DFT results

PtGe13Si17P (space group Pm)
functional: r2SCAN meta-GGA
Fermi-level density of states g(EF) in the presence of SOC: 0.07 per eV per atom

TaO2 (space group #14), no spin
functional: r2SCAN meta-GGA
density: 10.11 g cm⁻³
cohesive energy: 7.40 eV atom⁻¹
experiment: TaO2 (tetragonal, P42/mnm): density 10 g/cm³ (298 K)

MoTi2C2O (space group #194)
functional: GGA-PBEsol
shear modulus μ: 162 GPa
tensile modulus: 408 GPa

Ni2TbGe2 (space group #139)
functional: r2SCAN meta-GGA
average vibrational frequency of the terbium atoms: 98 cm-1
average vibrational frequency of the nickel atoms: 171 cm-1
average vibrational frequency of the germanium atoms: 185 cm-1

CoMgScY (space group #99)
functional: r2SCAN meta-GGA
imaginary dielectric function ε2 (interband only) at 0.5 eV: 49
imaginary dielectric function ε2 (interband only) at 0.75 eV: 49
imaginary dielectric function ε2 (interband only) at 1 eV: 31
imaginary dielectric function ε2 (interband only) at 1.25 eV: 20
imaginary dielectric function ε2 (interband only) at 1.5 eV: 18
imaginary dielectric function ε2 (interband only) at 2 eV: 16

Zr2HfS5Te (space group #1), -2% biaxial strain in the (001) plane
functional: rev-vdW-DF2
energy relative to the unstrained structure: 8.933 meV atom⁻¹
avg. in-plane stress (+ = tension): -2.969 GPa

PtRhFeTa (space group #47)
functional: r2SCAN meta-GGA
electric field gradient Vzz at Fe: 3.97 ×10²¹ V/m²
electric field gradient asymmetry η at the iron nucleus: 0.36

NbV6Mo (space group Amm2)
functional: r2SCAN meta-GGA
electron occupation of the 4d subshell per niobium atom: 4.5
occupied Nb 4d band centre relative to EF: -2.09 eV
electron occupation of the 3d subshell per vanadium atom: 3.9
occupied V 3d band centre relative to EF: -1.47 eV
electron occupation of the 4d subshell per molybdenum atom: 5.5
occupied Mo 4d band centre relative to EF: -2.15 eV